Calculated properties

| Crystal | Space group | Functional | Bulk modulus B [GPa] |
|---|---|---|---|
| hexagonal zirconium cobalt germanide (ZrCoGe) | P63/mmc | MACE-MPA-0 (machine-learned potential) | 139 |